[LDA] Mn2IrPtAlSi (space group No. 11): twist of the spin spiral, by the generalised Bloch theorem = 0 ° per nm